| Formula | Symmetry | Functional | Cell volume [Å³] | Number of formula units Z |
|---|---|---|---|---|
| TaIrCuAl | #216 | PBEsol | 230.9 | 4 |